First-principles data

A sulfur-site vacancy in trigonal WSeS in P3̄m1, no. 164 was studied in the study of a defect in HSE06 (with r2SCAN+rVV10's lattice and size correction), where its ΔE between deepest V_anion level and nearest band edge (HSE06) equals 0.24 eV.